DFT-r2SCAN run on TiGeO4 (space group I41/amd, No. 141) finished: volume of the unit cell = 252.3 Å³, number of atoms in the cell = 24
DFT-r2SCAN run on LiNi4ZnGe2 (space group P4/mmm, No. 123) finished: volume of the unit cell (8 atoms) = 91.92 Å³
DFT-PBEsol run on Cu2InAlS4 (space group I-42m) finished: volume of the unit cell = 309.0 Å³, number of formula units Z = 2
HISS run on CoAl4 (space group R-3m, No. 166) (remark: doubtful: the run may have ended in a false, metastable or unconverged electronic or spin state) finished: volume of the unit cell (hexagonal axes) = 224.4 Å³, number of formula units Z = 3